First-principles data

Q: What does r2SCAN shifted to the HSE06 gap give for Tl2NpF6 (Cmcm)?
A: The RI (long-wavelength limit) is 1.74, the clamped-ion dielectric permittivity ε(∞) is 3.02, the refractive index n (λ = 589 nm) is 1.76, the long-wavelength birefringence is 0.017, the birefringence value (Δn) at λ = 589 nm is 0.019 and the Abbe no. is 46.

Task: estimate the r2SCAN+rVV10 shifted to the HSE06 gap result for NaTl5Br6 (C2/m).
Answer: RI (long-wavelength limit) 2.15, clamped-ion dielectric permittivity ε(∞) 4.60, refractive index n (λ = 589 nm) 2.26, long-wavelength birefringence 0.017, birefringence value (Δn) at λ = 589 nm 0.019 and Abbe no. 13

Task: estimate the r2SCAN shifted to the HSE06 gap result for La2Si3O9 (C2/m).
Answer: RI (long-wavelength limit) 1.85, clamped-ion dielectric permittivity ε(∞) 3.43, refractive index n (λ = 589 nm) 1.87, long-wavelength birefringence 0.052, birefringence value (Δn) at λ = 589 nm 0.055 and Abbe no. 61

Q: What does r2SCAN shifted to the HSE06 gap give for Rb2TlIrO4 (I-4m2)?
A: The RI (long-wavelength limit) is 2.26, the clamped-ion dielectric permittivity ε(∞) is 5.11, the refractive index n (λ = 589 nm) is 2.02, the long-wavelength birefringence is 0.459, the birefringence value (Δn) at λ = 589 nm is 0.495 and the photon energy at which the direct absorption coefficient reaches 1 μm⁻¹ is 1.78 eV.

Q: What does r2SCAN+rVV10 shifted to the HSE06 gap give for NbAsPCl13 (Cmc21)?
A: The RI (long-wavelength limit) is 1.93, the clamped-ion dielectric permittivity ε(∞) is 3.72, the refractive index n (λ = 589 nm) is 2.01, the long-wavelength birefringence is 0.009, the birefringence value (Δn) at λ = 589 nm is 0.016 and the Abbe no. is 13.

Task: estimate the r2SCAN+U shifted to the HSE06 gap result for AgFeMo2O8 (C2/c).
Answer: RI (long-wavelength limit) 2.08, clamped-ion dielectric permittivity ε(∞) 4.32, refractive index n (λ = 589 nm) 2.16, long-wavelength birefringence 0.061, birefringence value (Δn) at λ = 589 nm 0.080 and Abbe no. 15

Q: What does r2SCAN+U shifted to the HSE06 gap give for Sr3LaCr2O8 (Amm2)?
A: The RI (long-wavelength limit) is 2.29, the clamped-ion dielectric permittivity ε(∞) is 5.24, the long-wavelength birefringence is 0.522, the birefringence value (Δn) at λ = 589 nm is 0.097, the photon energy at which the direct absorption coefficient reaches 1 μm⁻¹ is 1.98 eV and the theoretical absorption threshold measured from the band-gap energy is 0.08 eV.

Task: estimate the r2SCAN shifted to the HSE06 gap result for BiIn2SbO8 (Cmmm).
Answer: RI (long-wavelength limit) 2.13, clamped-ion dielectric permittivity ε(∞) 4.54, refractive index n (λ = 589 nm) 2.34, long-wavelength birefringence 0.128, birefringence value (Δn) at λ = 589 nm 0.130 and photon energy at which the direct absorption coefficient reaches 1 μm⁻¹ 1.99 eV

Q: What does r2SCAN shifted to the HSE06 gap give for Rb3Be2PaO6 (P-3m1)?
A: The RI (long-wavelength limit) is 1.73, the clamped-ion dielectric permittivity ε(∞) is 3.00, the refractive index n (λ = 589 nm) is 1.76, the long-wavelength birefringence is 0.004, the birefringence value (Δn) at λ = 589 nm is 0.003 and the Abbe no. is 37.

Task: estimate the r2SCAN+rVV10 shifted to the HSE06 gap result for BaSbTe2F (P4/nmm).
Answer: RI (long-wavelength limit) 7.59, clamped-ion dielectric permittivity ε(∞) 57.7, long-wavelength birefringence 5.718, birefringence value (Δn) at λ = 589 nm 2.363, photon energy at which the direct absorption coefficient reaches 1 μm⁻¹ 0.28 eV and theoretical absorption threshold measured from the band-gap energy 0.00 eV

Q: What does r2SCAN+rVV10 shifted to the HSE06 gap give for C13H5Cl4N2S (P-1)?
A: The RI (long-wavelength limit) is 2.02, the clamped-ion dielectric permittivity ε(∞) is 4.07, the refractive index n (λ = 589 nm) is 2.21 and the long-wavelength birefringence is 0.701.

Q: What does r2SCAN+rVV10 shifted to the HSE06 gap give for (H3O)2GeF6·2H2O (P21/c)?
A: The RI (long-wavelength limit) is 1.40, the clamped-ion dielectric permittivity ε(∞) is 1.96, the refractive index n (λ = 589 nm) is 1.40, the long-wavelength birefringence is 0.021, the birefringence value (Δn) at λ = 589 nm is 0.021 and the Abbe no. is 110.

Q: What does r2SCAN+U+rVV10 shifted to the HSE06 gap give for Mn2VI6 (C2/m)?
A: The RI (long-wavelength limit) is 2.17, the clamped-ion dielectric permittivity ε(∞) is 4.71, the refractive index n (λ = 589 nm) is 2.26, the long-wavelength birefringence is 0.067, the birefringence value (Δn) at λ = 589 nm is 0.082 and the Abbe no. is 19.

Q: What does r2SCAN shifted to the HSE06 gap give for Cs2AgP2O7 (Cc)?
A: The RI (long-wavelength limit) is 1.75, the clamped-ion dielectric permittivity ε(∞) is 3.07, the refractive index n (λ = 589 nm) is 2.31, the long-wavelength birefringence is 0.297, the birefringence value (Δn) at λ = 589 nm is 1.254 and the photon energy at which the direct absorption coefficient reaches 1 μm⁻¹ is 2.14 eV.

Q: What does r2SCAN+rVV10 shifted to the HSE06 gap give for AgInP2Se6 (P-31c)?
A: The RI (long-wavelength limit) is 2.82, the clamped-ion dielectric permittivity ε(∞) is 7.95, the refractive index n (λ = 589 nm) is 3.18, the long-wavelength birefringence is 0.356, the birefringence value (Δn) at λ = 589 nm is 0.519 and the photon energy at which the direct absorption coefficient reaches 1 μm⁻¹ is 2.09 eV.

Task: estimate the r2SCAN shifted to the HSE06 gap result for Ti2Pd2InSb (I-42d).
Answer: RI (long-wavelength limit) 4.71, clamped-ion dielectric permittivity ε(∞) 22.2, refractive index n (λ = 589 nm) 3.93, long-wavelength birefringence 0.003, birefringence value (Δn) at λ = 589 nm 0.249 and photon energy at which the direct absorption coefficient reaches 1 μm⁻¹ 0.98 eV